Calculated properties

* Ca3CoNb2O9 (space group P21/c): r²SCAN+U single-crystal elastic constant C11 278 GPa, single-crystal elastic constant C12 107 GPa, single-crystal elastic constant C13 91.3 GPa, single-crystal elastic constant C22 252 GPa, single-crystal elastic constant C23 107 GPa, single-crystal elastic constant C33 287 GPa
* BiGaAu$_{4}$ (space group C2/m, monoclinic): r2SCAN meta-GGA bismuth 6s occupation number per atom 1.9, centre of gravity of the occupied Bi 6s states with respect to the Fermi energy -10.92 eV, bismuth 6p occupation number per atom 3.1, centre of gravity of the occupied Bi 6p states with respect to the Fermi energy -3.16 eV
* Sn$_{6}$Ir$_{4}$Sr (space group I$\bar{4}$2m, tetragonal): r2SCAN meta-GGA modulus of rigidity 61 GPa, elastic modulus (E) 157 GPa
* VS (space group P6$_{3}$/mmc, hexagonal): PBEsol+DMFT at 600 K proportion of states on the magnetic ions at the poorer edge of the DMFT band gap, defined as 0 if the gap is absent or set by a broad band 88 %
* Mn$_{4}$Ca$_{5}$O$_{9}$ (space group Cm, monoclinic): r²SCAN+U slope of E$_{g}$ versus pressure 20.6 meV/GPa, computed dE_g/d ln V -2.71 eV, computed logarithmic volume derivative of the minimum direct bandgap -2.77 eV, d ln M/d ln V 0.09, hydrostatic bulk modulus 132 GPa
* CaNi2O4 (space group Pbcm): r²SCAN+U on-site magnetic moment m_Ni 1.04 μ_B
* C$_{8}$H$_{12}$CuN$_{6}$O$_{6}$ (space group P$\bar{1}$, triclinic): r²SCAN+rVV10 electric field gradient V$_{zz}$ at Cu -9.34 ×10²¹ V/m², electric field gradient asymmetry η at the copper nucleus 0.54, magnitude of the Cu quadrupole coupling constant 49.7 MHz, highest-frequency Cu NQR line 26.0 MHz
* V$_{2}$Y$_{2}$Ge$_{2}$C (space group I4/mmm, tetragonal): r2SCAN meta-GGA single-crystal elastic constant C11 242 GPa, single-crystal elastic constant C12 60.5 GPa, single-crystal elastic constant C13 37.8 GPa, single-crystal elastic constant C33 220 GPa, single-crystal elastic constant C44 60.9 GPa, single-crystal elastic constant C66 103 GPa
* ordered SnS$_{1.6}$Se$_{0.4}$ (space group C2/m, monoclinic), free-standing 2D crystal, 2 layers: r²SCAN+D3(BJ) cleaving energy 0.3 J m⁻²
* FeSbF$_{4}$ (space group C2/m, monoclinic): r²SCAN+U shifted to the HSE06 gap α$_{dir}$(589 nm) 2.4 per μm
* LaS4SrY2 (space group P2/m, #10): r2SCAN meta-GGA average Bader charge of Sr 1.40 e, average Bader charge of La 1.51 e, average Bader charge of Y 1.81 e, average Bader charge of S -1.63 e
* M'-TaYO$_{4}$, conduction electrons: r²SCAN+SOC thermoelectric power (TEP) at 300 K with doping of 1e+18 per cubic centimetre -635 μV K⁻¹, thermoelectric power (TEP) at 300 K with doping of 1e+19 per cubic centimetre -437 μV K⁻¹, thermoelectric power (TEP) at 300 K with doping of 1e+20 per cubic centimetre -244 μV K⁻¹, thermoelectric power (TEP) at 300 K with doping of 1e+21 per cubic centimetre -83 μV K⁻¹
* MgZnTe2 (space group P-4m2): r²SCAN and r²SCAN+rVV10 (remark: signs depend on the cell's orientation) electronic term of the EO tensor element r$_{13}$ 2.50 pm/V, electronic term of the EO tensor element r$_{51}$ 2.56 pm/V
* BaH$_{2}$TeO$_{2}$F$_{4}$ (space group Pmn2$_{1}$, orthorhombic), conduction electrons: r²SCAN+SOC (remark: The electrons are so heavy that they may hop rather than move in bands, which the calculation assumes) thermoelectric power (TEP) at 900 K with doping of 1e+18 per cubic centimetre -818 μV K⁻¹, thermoelectric power (TEP) at 900 K with doping of 1e+19 per cubic centimetre -620 μV K⁻¹, thermoelectric power (TEP) at 900 K with doping of 1e+20 per cubic centimetre -421 μV K⁻¹, thermoelectric power (TEP) at 900 K with doping of 1e+21 per cubic centimetre -219 μV K⁻¹
* Y$_{4}$N$_{2}$Te$_{2}$S (space group C2/m, monoclinic), hole transport: HSE06+SOC thermoelectric power (TEP) at 300 K with doping of 1e+18 per cubic centimetre 476 μV K⁻¹, thermoelectric power (TEP) at 300 K with doping of 1e+19 per cubic centimetre 284 μV K⁻¹, thermoelectric power (TEP) at 300 K with doping of 1e+20 per cubic centimetre 114 μV K⁻¹, thermoelectric power (TEP) at 300 K with doping of 1e+21 per cubic centimetre 35 μV K⁻¹
* Ga$_{2}$Sc$_{4}$O, (100) surface slab, about 8 Å thick (on the ordered crystal's own axes), with Lu for the outermost Sc: HSE06 hybrid DFT density of states N(E) averaged over approximately E$_{F}$ ± 0.2 eV 0.490 states/eV per atom